DFT (r2SCAN) gives tetragonal Au$_3$Ti$_4$W [P4/mmm] a principal component of the electric field gradient at the tungsten site of 32.1 ×10²¹ V/m² and an asymmetry parameter η of the W EFG tensor of 0.00.

r²SCAN+SOC gives electrons in In2Te3 [I41md] a S at carrier concentration 1e+18 cm⁻³ and T = 900 K of -665 uV/K, a S at carrier concentration 1e+19 cm⁻³ and T = 900 K of -468 uV/K, a S at carrier concentration 1e+20 cm⁻³ and T = 900 K of -274 uV/K and a S at carrier concentration 1e+21 cm⁻³ and T = 900 K of -98 uV/K.

r²SCAN+rVV10 gives monoclinic Cl$_6$CsCuTl [C2] a μ_0M_s of 0.041 T.

DFT (r2SCAN) gives cubic IrNbZn$_2$ [F$\bar{4}$3m] a B/G of 5.72, a longitudinal sound velocity of 4.56 km s⁻¹, a transverse acoustic velocity of 1.72 km s⁻¹, a Debye-averaged speed of sound of 1.95 km s⁻¹, a T$_D$ of 236 K and a minimum lattice thermal conductivity of 0.74 W/m-K.

DFT (r2SCAN) gives Ag4InF8 [R-3m] a silver 4d density of states at the Fermi energy per eV per silver atom of 0.92, an indium 5s density of states at the Fermi energy per eV per indium atom of 0.001, an indium 5p density of states at the Fermi energy per eV per indium atom of 0.004 and a fluorine 2p density of states at the Fermi energy per eV per fluorine atom of 0.23.

r²SCAN+SOC predicts that Ir2ZnB2 [I4/mmm] (remark: The undoped crystal's own electrons and holes change the coefficient by 10 μV/K or more up to 10²¹ per cm³ at 300 K, up to 10²¹ at 600 K and up to 10²¹ at 900 K, and the second set's often at heavier doping and lower temperature too. Those values hang on the overlap, and on giving electrons and holes the same relaxation time. r2SCAN can close a real gap. HSE06 gives these bands no gap) has an intrinsic σ/τ along the a axis at 300 K of 170 ×10¹⁸ per Ω m s, an intrinsic σ/τ along the a axis at 600 K of 190 ×10¹⁸ per Ω m s, an intrinsic σ/τ along the a axis at 900 K of 210 ×10¹⁸ per Ω m s, a ratio of c-axis electrical conductivity to relaxation time at 300 K without doping of 22 ×10¹⁸ per Ω m s, a ratio of c-axis electrical conductivity to relaxation time at 600 K without doping of 23 ×10¹⁸ per Ω m s and a ratio of c-axis electrical conductivity to relaxation time at 900 K without doping of 25 ×10¹⁸ per Ω m s.

DFT (r2SCAN) predicts that Cu2AsO4 [I41/amd] has an E$_f$ of -0.95 eV/atom.

DFT (r2SCAN) predicts that monoclinic Hf$_2$NiPt [P2$_1$/m] has a NN Hf–Ni separation of 2.68 angstrom and a NN Hf–Pt separation of 2.73 angstrom.

DFT (r2SCAN) gives the neutral Ga vacancy in A15 GaNb$_3$ (under gallium-rich conditions) (remark: ends as Nb on Ga's site beside a vacancy of Nb) an unrelaxed E$_{form}$ of 3.97 eV and a change in total magnetization of 0.0 μB.

PBEsol+D3(BJ) predicts that hexagonal Ga$_3$Si$_2$Sr$_3$Zn [P$\bar{6}$2m] has a cell volume per atom of 21.5 A^3/atom.

DFT (r2SCAN) gives monoclinic CaGeHfO$_5$ [C2/c] an absolute value of the nuclear quadrupole coupling constant of hafnium of 2616 MHz, a highest nuclear quadrupole resonance frequency of hafnium of 552 MHz, a principal component of the electric field gradient at the germanium site of 2.62 ×10²¹ V/m², an asymmetry parameter η of the Ge EFG tensor of 0.83, an absolute value of the nuclear quadrupole coupling constant of germanium of 12.4 MHz and a highest nuclear quadrupole resonance frequency of germanium of 1.94 MHz.

hybrid DFT (HSE06) predicts that monoclinic CrGaO$_8$V$_2$ [C2/m] has a cell volume per atom of 11.5 A^3/atom.